First-principles data

At the HSE level, rhombohedral Al3O3(PO4) (R3m) shows a cell volume V (hexagonal axes, Z = 3) of 334.3 Å³.

At the r²SCAN level, tetragonal HfNbCu (P4/nmm) shows a cell volume V (Z = 2) of 102.5 Å³ and a volume per atom of 17.08 Å³.

At the SevenNet-l3i5+D3(BJ) (machine-learned potential) level, hexagonal AlB3N4 (P-6m2) (remark: doubtful: it relaxed to a cell whose proportions differ from the given one's by over 8%) shows a unit cell volume of 93.47 Å³, a number of formula units Z of 1 and a volume per atom of 11.68 Å³.

According to r²SCAN, rhombohedral HfCoGe2Si2 (R3m) has a conventional cell volume (hexagonal axes) of 290.2 Å³, a number of atoms in the cell of 18 and a volume per atom of 16.12 Å³.

At the r²SCAN level, monoclinic Ir2Au3 (P2/m) shows a unit cell volume of 1294 Å³ and a number of atoms in the cell of 80.

At the optB86b-vdW level, cubic Li6Ag2B (Fm-3m) shows a cell volume V (Z = 4) of 558.2 Å³ and a volume per atom of 15.51 Å³.

At the r²SCAN level, InAlPSb (P3m1) shows a unit cell volume of 110.0 Å³ and a number of formula units Z of 1.

According to optB86b-vdW, orthorhombic GdPt (Pnma) has a unit cell volume (8 atoms) of 178.8 Å³.

According to PET-OMAD-S (machine-learned potential), cubic BeAu (Pm-3m) has a cell volume V (Z = 1) of 25.13 Å³.

According to r²SCAN, Zr2Ta2C3 (C2/m) has a unit cell volume (Z = 2) of 191.1 Å³.

At the r²SCAN+U level, MnF3 (P6/mmm) shows a unit cell volume of 184.8 Å³ and a number of formula units Z of 3.

According to r²SCAN, rhombohedral BaCN2 (R-3m) has a conventional cell volume (hexagonal axes, Z = 3) of 245.3 Å³.

At the r²SCAN+D3 level, Pb5S2I6 (C2/m) shows a cell volume V of 937.8 Å³, a number of atoms in the cell of 26 and a volume per atom of 36.07 Å³.

At the r²SCAN-L level, trigonal Hf4CN3 (P-3m1) shows a volume of the conventional unit cell of 94.70 Å³, a number of atoms in the cell of 8 and a volume per atom of 11.84 Å³.

According to revPBE, cubic PtCu3 (Pm-3m) has a cell volume of 52.65 Å³ and a number of atoms in the cell of 4.

At the GGA-PBEsol level, monoclinic BaTiS4 (C2/c) shows a unit cell volume of 644.9 Å³, a number of formula units Z of 4 and a volume per atom of 26.87 Å³.